Simulation summary

Mg3HgSe4 [P-43m] | PBEsol | unit cell volume (8 atoms): 214.4 Å³
Sr2SnO4 [Cmce] | rigid-ion Morse (force field) | volume of the conventional unit cell (Z = 4): 420.7 Å³ | volume per atom: 15.03 Å³
BaPbS2 [R-3m, no. 166] | r2SCAN+rVV10+SOC | volume of the conventional unit cell (hexagonal axes, Z = 3): 352.1 Å³
Cs3Li2Pb2Cl13 [C2, no. 5] | r2SCAN+rVV10 | volume of the unit cell: 1135 Å³ | number of formula units Z: 2
InGaAl5As7 [R3m, no. 160] | HSE06 | volume of the conventional unit cell (hexagonal axes, Z = 3): 994.7 Å³ | volume per atom: 23.68 Å³
ZrCu2Sb [P63/mmc] | r2SCAN+rVV10 | cell volume V: 135.5 Å³ | number of formula units Z: 2 | volume per atom: 16.94 Å³
LaSnO [P4/nmm, no. 129] | BEEF-vdW | volume of the unit cell (Z = 2): 144.2 Å³
CsScO2 [I-42d, no. 122] | r2SCAN | unit-cell volume: 331.4 Å³ | number of formula units Z: 4 | volume per atom: 20.71 Å³
tetragonal LaOCl [P4/nmm, no. 129] | vdW-DF2 | conventional cell volume (Z = 2): 125.9 Å³
Hf2Sn [I4/mcm, no. 140] | PET-OMAD-S (machine-learned potential) | cell volume: 259.9 Å³ | number of atoms in the cell: 12
Sc2RuPd [Fm-3m] | PBEsol | unit cell volume: 263.7 Å³ | number of formula units Z: 4
Cs2LiInF6 [P-3m1, no. 164] | PBEsol | unit cell volume (Z = 1): 182.4 Å³ | volume per atom: 18.24 Å³
Ca3BiRu4O14 [R-3m] | r2SCAN | volume of the conventional unit cell (hexagonal axes): 792.7 Å³ | number of formula units Z: 3
BAl2P2As [P3m1, no. 156] | PET-MAD-S 1.6 (machine-learned potential) | cell volume V (Z = 1): 109.9 Å³
LiSr2AgSe2F2 [P-4m2, no. 115] | HSE06 | unit cell volume (8 atoms): 158.5 Å³ | volume per atom: 19.81 Å³
LiF [P6422] | HSE06 | volume of the conventional unit cell (6 atoms): 53.88 Å³
TlFeSe2 [P3m1] | r2SCAN | volume of the unit cell (4 atoms): 110.5 Å³ | volume per atom: 27.62 Å³
Ti6Ni2N [C2/m, no. 12] | r2SCAN | volume of the conventional unit cell: 252.2 Å³ | number of atoms in the cell: 18 | volume per atom: 14.01 Å³
KSbSeTe [R3m, no. 160] | HSE06 | volume of the unit cell (hexagonal axes, 12 atoms): 387.4 Å³ | volume per atom: 32.28 Å³
C6H3Cl3 [C2/c, no. 15] | r2SCAN+rVV10 | unit cell volume (48 atoms): 682.5 Å³
Al6BSb7 [R3m, no. 160] | PET-OMat-S (machine-learned potential) | cell volume (hexagonal axes): 1201 Å³ | number of atoms in the cell: 42
Ti4O7 [P1] | r2SCAN+U | volume of the unit cell (22 atoms): 236.5 Å³
Sb2S [P-3m1, no. 164] | r2SCAN+D4 | conventional cell volume (Z = 3): 248.9 Å³
Te [P3121] | r2SCAN | volume of the conventional unit cell: 109.3 Å³ | number of atoms in the cell: 3
Al4SbP3 [P-43m, no. 215] | PBEsol | volume of the conventional unit cell: 179.6 Å³ | number of atoms in the cell: 8 | volume per atom: 22.45 Å³
O3-NaRhO2 [R-3m] | PBEsol | conventional cell volume (hexagonal axes, 12 atoms): 128.4 Å³ | volume per atom: 10.70 Å³
V4CrMn [P4/mmm, no. 123] | r2SCAN | unit cell volume (6 atoms): 73.91 Å³
Zr4C2SF2 [R3m, no. 160] | r2SCAN | volume of the unit cell (hexagonal axes, 27 atoms): 388.5 Å³
YRh6Ge4 [P-6m2] | PBEsol | unit-cell volume: 166.7 Å³ | number of formula units Z: 1
La3CoC4 [P-1, no. 2] | MS-PBEl | unit cell volume: 135.6 Å³ | number of atoms in the cell: 8
Sr2ScPd7P3 [I-4m2, no. 119] | r2SCAN | unit-cell volume (Z = 2): 464.6 Å³ | volume per atom: 17.87 Å³
Sr2Ga4Al2O11 [R-3c, no. 167] | r2SCANh | unit-cell volume (hexagonal axes): 1466 Å³ | number of atoms in the cell: 114